Calculations on a Pd₂Si(0001) [P6̄2m] contact on GaN(0001)A [P6₃mc] with r2SCAN+rVV10 with HSE06 band edges (remark: this method failed a lab check: a barrier's change between two metals on one substrate) yield an electron barrier of 1.01 eV and a hole barrier of 2.19 eV.
Calculations on C₈H₈N₁₈O₈ [P1̄, no. 2] with r2SCAN+rVV10 yield an elastic constant (C24) of 5.2 GPa, an elastic constant (C25) of -2.0 GPa, an elastic constant (C26) of -6.1 GPa, an elastic constant (C34) of 9.6 GPa, an elastic constant (C35) of 3.8 GPa and an elastic constant (C36) of 5.3 GPa.
Calculations on Ba₆Pd₂Zn [P3̄1m, no. 162] with r2SCAN meta-GGA yield a volume of 47.6 Å³ per atom.
Calculations on the neutral point defect V_K in KTaO₃ [R3̄, no. 148] (calculated in a cell of 40 atoms) with DFT (PBEsol) yield a mean outward shift of the defect site's first shell of neighbours of 0.018 Å and a largest shift of a host atom of 0.422 Å.
With r2SCAN meta-GGA, we obtain for Sc₅PdGa₂ [I4/mcm, no. 140] a plasma frequency of 1.78 eV, a rms Fermi velocity of 1.89 ×10⁵ m/s, a resistivity times mean free path of 32.1 ×10⁻¹⁶ Ω m², a lowest plasma frequency of 1.51 eV, a highest plasma frequency of 1.89 eV and a resistivity times mean free path along best axis of 29.9 ×10⁻¹⁶ Ω m².
Calculations on the point defect F_O in SrAu₂O₄ [I4₁/a, no. 88] with HSE06 hybrid DFT yield a transition level above valence band (+1/0) of 1.87 eV and a transition level below conduction band (+1/0) of 1.39 eV.
Calculations on K₂MoO₃(SeO₃) [P2₁/c, no. 14] with r2SCAN meta-GGA yield a nearest neighbours (Se–O) of 1.66 Å, a nearest neighbours (Mo–O) of 1.74 Å and a nearest neighbours (K–O) of 2.68 Å.
Calculations on a (112̄0)-oriented GeSi₅C₂ surface [P3m1, no. 156] (8.4-Å-thick slab) with r2SCAN meta-GGA yield a surface electron affinity of 4.60 eV.
Calculations on Pd 3d5/2 in YPd₂Sb [Fm3̄m, no. 225] with HSE06 hybrid DFT yield a binding energy from the Fermi level of 334.34 eV.
With r2SCAN+D3(BJ), we obtain for Be₂RuH₆ [Fm3̄m, no. 225] (remark: doubtful) a mean electron mass of 0.72 electron masses.
Calculations on Rb₂KScF₆ [I4/m, no. 87] with r2SCAN meta-GGA yield a density of 3.38 g/cm³, an energy above competing phases of -14 meV/atom and a cohesive energy of 4.72 eV/atom.
Calculations on K₂MgGeTe₄ [I4̄2m, no. 121] with r2SCAN+rVV10 yield a distance to the next valence band of 0.00 eV.